First-principles data

formula & space group & system & method & remark & substitutional energy [eV] \\
\hline
Heusler HfAu$_2$In & - & Cd-on-In substitution ($\mathrm{Cd_{In}}$), 1 in 8 & r2SCAN+SOC & doubtful: it includes the strain energy of another functional's geometry & -0.24 \\
Cr3Si-type Ti$_3$Pt & - & W-on-Pt substitution ($\mathrm{W_{Pt}}$), 1 in 8 & r2SCAN & - & 3.24 \\
tetragonal NiAl & I4$_1$/amd & Zn-on-Al substitution ($\mathrm{Zn_{Al}}$), 1 in 18 & PBEsol & - & 0.71 \\
orthorhombic InGa$_6$As$_7$ & Imm2 & Sb-on-As substitution ($\mathrm{Sb_{As}}$) (site 4 of 4), 1 in 14 & PBEsol & - & 0.51 \\
wurtzite-stannite Cu$_2$CdSiSe$_4$ & - & As-on-Cu substitution ($\mathrm{As_{Cu}}$), 1 in 8 & PBEsol & - & 2.05 \\
TaNbCo3Al3 & P4mm & Ni substituting for Co (next to 4 Al, 4 Co and 4 Ta), 1 in 12 & PBEsol & - & -0.05 \\
4Hc-TaSe$_2$ & - & W-on-Ta substitution ($\mathrm{W_{Ta}}$) (site 1 of 2), 1 in 12 & rVV10 & - & 0.93 \\
trigonal CsSnSb & P3m1 & Bi-on-Sb substitution ($\mathrm{Bi_{Sb}}$), 1 in 9 & r2SCAN+D3(BJ) & doubtful: it includes the strain energy of another functional's geometry & 0.21 \\
tetragonal ordered Mg$_{0.25}$Zn$_{0.75}$Pt & I4/mmm & Sn-on-Zn substitution ($\mathrm{Sn_{Zn}}$) (next to 4 Mg and 8 Pt), 1 in 15 & MS-B86bl & doubtful: it includes the strain energy of another functional's geometry & 0.04 \\
Ti2In5 & P4/mbm & Ta substituting for Ti, 1 in 8 & r2SCAN & - & 0.73 \\
orthorhombic Ag$_2$CdSiS$_4$ & Pmn2$_1$ & Ga-on-Cd substitution ($\mathrm{Ga_{Cd}}$), 1 in 4 & r2SCAN+rVV10 & - & 1.29 \\
trigonal ReMo$_{3}$S$_{4}$Se$_{4}$ & No. 156 & Te on the Se site (site 3 of 4), substitution level 1/12 & r2SCAN & doubtful: it includes the strain energy of another functional's geometry & 0.83 \\
LiNbO3-type ZnSnO3 & R3c & Sc substituting for Zn, 1 in 8 & LDA & doubtful: it includes the strain energy of another functional's geometry & -4.53 \\
BaGaP2O8 & C2/m, no. 12 & Se dopant on a P site, sublattice concentration 1/8 & HSE06 & doubtful: it includes the strain energy of another functional's geometry & 4.00 \\
rhombohedral In$_3$Te$_4$ & R$\bar{3}$m & Zn-on-In substitution ($\mathrm{Zn_{In}}$) (site 1 of 2), 1 in 12 & PET-OMAD-S (machine-learned potential) & doubtful: it includes the strain energy of another functional's geometry & 0.38 \\
rhombohedral ordered Hg$_{0.25}$Zn$_{0.75}$Te & R3m & Sb-on-Te substitution ($\mathrm{Sb_{Te}}$) (site 4 of 4), 1 in 16 & SG4 & - & 1.29 \\
tetragonal La$_4$Ni$_3$O$_8$ & I4/mmm & Ge-on-Ni substitution ($\mathrm{Ge_{Ni}}$) (site 1 of 2), 1 in 6 & AM05 & doubtful: it includes the strain energy of another functional's geometry & 0.04 \\
FePd$_2$O$_6$ & - & Ni-on-Pd substitution ($\mathrm{Ni_{Pd}}$) in a sheet, 1 in 8 & r2SCAN & doubtful: the cells may be in different spin or electronic states, so their differences needn't come from the stated change & -2.47 \\
tetragonal Y$_2$MnNi$_4$P$_3$ & P$\bar{4}$m2 & Re-on-Mn substitution ($\mathrm{Re_{Mn}}$), 1 in 4 & HSE06 & - & 1.67 \\
cubic CdSe & F$\bar{4}$3m & Ge-on-Cd substitution ($\mathrm{Ge_{Cd}}$), 1 in 16 & HSE06 & doubtful: it includes the strain energy of another functional's geometry & 1.88 \\
BaMnRhP2 & I-4m2, no. 119 & Re dopant on a Mn site, sublattice concentration 1/5 & HSE06 & - & -1.78 \\
hexagonal CaPd$_2$Sn & P6$_3$/mmc & Ge-on-Sn substitution ($\mathrm{Ge_{Sn}}$), 1 in 8 & r2SCAN & - & 0.30 \\
L12 Ni$_3$Al & - & Cu-on-Al substitution ($\mathrm{Cu_{Al}}$), 1 in 8 & PET-OMat-S (machine-learned potential) & - & 2.04 \\
cubic TiRh$_3$ & Pm$\bar{3}$m & Mn-on-Ti substitution ($\mathrm{Mn_{Ti}}$), 1 in 8 & HSE06 & doubtful & 2.22 \\